With r²SCAN+U, we obtain for Bi12VO20 (I23) an average Bader volume of Bi of 20.4 Å3, an average Bader volume of V of 7.4 Å3 and an average Bader volume of O of 14.4 Å3.

Calculations on Ba4TeSeS2 (P2/m) with r²SCAN+rVV10 yield an average Bader volume of Ba of 28.5 Å3, an average Bader volume of Te of 51.2 Å3, an average Bader volume of Se of 44.4 Å3 and an average Bader volume of S of 39.0 Å3.

Calculations on monoclinic sodium bismuth niobium oxide NaBi<sub>2</sub>NbO<sub>6</sub> (P2<sub>1</sub>/c) with r2SCAN yield an average Bader volume of Na of 8.0 Å3, an average Bader volume of Bi of 18.0 Å3, an average Bader volume of Nb of 8.9 Å3 and an average Bader volume of O of 14.1 Å3.

With r²SCAN+U, we obtain for orthorhombic Hg<sub>2</sub>Co<sub>2</sub>O<sub>2</sub>(SO<sub>4</sub>)<sub>2</sub>·H<sub>2</sub>O (Pbcm) an average Bader volume of Hg of 21.2 Å3, an average Bader volume of Co of 9.3 Å3, an average Bader volume of H of 1.5 Å3, an average Bader volume of S of 3.5 Å3 and an average Bader volume of O of 14.0 Å3.

Calculations on monoclinic C<sub>14</sub>H<sub>14</sub>O<sub>7</sub>Zn (P2<sub>1</sub>) with r²SCAN+rVV10 yield an average Bader volume of Zn of 9.9 Å3, an average Bader volume of H of 5.0 Å3, an average Bader volume of C of 9.3 Å3 and an average Bader volume of O of 16.2 Å3.

Calculations on cubic rubidium cobalt fluoride Rb<sub>2</sub>CoF<sub>6</sub> (Fm-3m) with r²SCAN+U yield an average Bader volume of Rb of 24.6 Å3, an average Bader volume of Co of 6.1 Å3 and an average Bader volume of F of 15.1 Å3.

Calculations on Ba2AgRuO6 (Pmmn) with r2SCAN yield an average Bader volume of Ag of 14.1 Å3, an average Bader volume of Ba of 22.4 Å3, an average Bader volume of Ru of 9.1 Å3 and an average Bader volume of O of 12.5 Å3.

Calculations on orthorhombic Ba-Mg compound Ba<sub>3</sub>Mg (Cmcm) with r2SCAN yield an average Bader volume of Ba of 47.5 Å3 and an average Bader volume of Mg of 67.5 Å3.

With r2SCAN, we obtain for monoclinic lutetium carbide Lu<sub>4</sub>C<sub>7</sub> (P2<sub>1</sub>/c) an average Bader volume of Lu of 13.1 Å3 and an average Bader volume of C of 13.4 Å3.

Calculations on Ba3Bi4 (Cmcm) with r²SCAN+rVV10 yield an average Bader volume of Ba of 30.9 Å3 and an average Bader volume of Bi of 45.5 Å3.

Calculations on monoclinic RbBiClF<sub>3</sub> (C2/m) with r2SCAN yield an average Bader volume of Rb of 26.7 Å3, an average Bader volume of Bi of 19.8 Å3, an average Bader volume of Cl of 35.8 Å3 and an average Bader volume of F of 16.5 Å3.

With r2SCAN, we obtain for ErMnGe (Pnma) an average Bader volume of Er of 16.6 Å3, an average Bader volume of Mn of 16.2 Å3 and an average Bader volume of Ge of 25.1 Å3.

With r2SCAN, we obtain for Cs2Li2B2P4O15 (P-1) an average Bader volume of Cs of 37.7 Å3, an average Bader volume of Li of 3.1 Å3, an average Bader volume of B of 1.1 Å3, an average Bader volume of P of 2.9 Å3 and an average Bader volume of O of 16.4 Å3.

Calculations on Rb3NaAu2As2 (Pm) with r²SCAN+rVV10 yield an average Bader volume of Rb of 28.0 Å3, an average Bader volume of Na of 12.6 Å3, an average Bader volume of Au of 32.0 Å3 and an average Bader volume of As of 39.3 Å3.

With r2SCAN, we obtain for Zr2Au2InAl (Pm) an average Bader volume of Zr of 15.6 Å3, an average Bader volume of Au of 32.0 Å3, an average Bader volume of In of 22.9 Å3 and an average Bader volume of Al of 11.8 Å3.

Calculations on monoclinic cesium potassium oxide CsK<sub>5</sub>O (C2/c) with r2SCAN yield an average Bader volume of Cs of 57.0 Å3, an average Bader volume of K of 65.8 Å3 and an average Bader volume of O of 23.5 Å3.